DFT results

| Crystal | Space group | Theory | Unit cell volume [Å³] | Number of formula units Z |
|---|---|---|---|---|
| tetragonal Pd3V2 | I4/mmm | LDA | 134.6 | 2 |